DFT results

[r2SCAN+U fit to orders, Monte Carlo] CoMn2O4 (cobalt manganite) (I41/a), transition: Curie: TC from Jij fitted to energies of spin configurations = 131 K; vs observed: CoMn2O4 (spinel): Curie temperature = 85 K
[r2SCAN+rVV10 fit to orders, Monte Carlo] CrVF6 (R-3), transition: Curie: TC from Jij fitted to energies of spin configurations = 46 K
[r2SCAN+U fit to orders, Monte Carlo] RbPdCrF6 (Imma): TC from Jij fitted to energies of spin configurations = 52 K
[r2SCAN+U fit to orders, Monte Carlo] inverse spinel nickel ferrite (Imma), transition: Curie: TC from Jij fitted to energies of spin configurations = 722 K; vs observed: NiFe2O4 (Fd-3m): Curie temperature = 858 K (ferrimagnetic)